- RhIrTe4 (space group P2/m): r2SCAN+rVV10 nearest-neighbour bond length d(Ir–Te) 2.65 Å, nearest-neighbour bond length d(Rh–Te) 2.65 Å
- La2MgTcO6 (space group C2/m): r2SCAN meta-GGA nearest-neighbour bond length d(Tc–O) 2.01 Å, nearest-neighbour bond length d(Mg–O) 2.04 Å, nearest-neighbour bond length d(La–O) 2.37 Å
- triclinic C12H20AuN3Se (space group P-1): r2SCAN+rVV10 nearest-neighbour bond length d(H–C) 1.07 Å, nearest-neighbour bond length d(N–C) 1.17 Å, nearest-neighbour bond length d(C–Se) 1.83 Å, nearest-neighbour bond length d(Au–C) 2.02 Å
- orthorhombic RbNpO2(CO3) (space group Pmn21): r2SCAN+U nearest-neighbour bond length d(C–O) 1.28 Å, nearest-neighbour bond length d(Np–O) 1.83 Å, nearest-neighbour bond length d(Rb–O) 2.82 Å
- trigonal NaAgSiF6 (space group P312): r2SCAN meta-GGA nearest-neighbour bond length d(Si–F) 1.70 Å, nearest-neighbour bond length d(Ag–F) 2.39 Å, nearest-neighbour bond length d(Na–F) 2.46 Å
- hexagonal Nb4AlGeC2 (space group P-6m2): r2SCAN meta-GGA nearest-neighbour bond length d(Nb–C) 2.19 Å, nearest-neighbour bond length d(Nb–Ge) 2.71 Å, nearest-neighbour bond length d(Nb–Al) 2.86 Å
- Cr2Ti3Sn(PO4)6 (space group P1): r2SCAN+U nearest-neighbour bond length d(P–O) 1.50 Å, nearest-neighbour bond length d(Ti–O) 1.89 Å, nearest-neighbour bond length d(Sn–O) 1.98 Å, nearest-neighbour bond length d(Cr–O) 2.08 Å
- tetragonal VNi9Cu2 (space group P4/mmm): r2SCAN meta-GGA nearest-neighbour spacing d(Ni–Ni) 2.46 Å, nearest-neighbour bond length d(V–Ni) 2.46 Å, nearest-neighbour bond length d(Ni–Cu) 2.47 Å
- monoclinic Na2ZnSi2S6 (space group Cc): r2SCAN meta-GGA nearest-neighbour bond length d(Si–S) 2.08 Å, nearest-neighbour bond length d(Zn–S) 2.34 Å, nearest-neighbour bond length d(Na–S) 2.78 Å
- NiAuGa4 (space group P4/mmm): r2SCAN meta-GGA nearest-neighbour bond length d(Ni–Ga) 2.42 Å, nearest-neighbour bond length d(Au–Ga) 2.66 Å
- rhombohedral Ti3Ru4Zn (space group R-3m): r2SCAN meta-GGA nearest-neighbour bond length d(Ti–Ru) 2.54 Å, nearest-neighbour bond length d(Ru–Zn) 2.63 Å
- CsK2PuI6 (space group R3): r2SCAN+rVV10 nearest-neighbour bond length d(Pu–I) 3.11 Å, nearest-neighbour bond length d(K–I) 3.41 Å, nearest-neighbour bond length d(Cs–I) 3.70 Å
- LaGaPo2 (space group R-3m): r2SCAN+rVV10 nearest-neighbour bond length d(Ga–Po) 3.29 Å, nearest-neighbour bond length d(La–Po) 3.31 Å
- orthorhombic Ca3Pt3Cu (space group Cmcm): r2SCAN meta-GGA nearest-neighbour bond length d(Pt–Cu) 2.54 Å, nearest-neighbour spacing d(Pt–Pt) 2.66 Å, nearest-neighbour bond length d(Ca–Pt) 2.93 Å
- Sr3In3Sn2 (space group Cmcm): r2SCAN meta-GGA nearest-neighbour bond length d(In–Sn) 2.97 Å, nearest-neighbour bond length d(Sr–In) 3.38 Å, nearest-neighbour bond length d(Sr–Sn) 3.49 Å
- monoclinic La6CoGa3 (space group P21/c): r2SCAN meta-GGA nearest-neighbour bond length d(La–Co) 2.53 Å, nearest-neighbour bond length d(La–Ga) 2.98 Å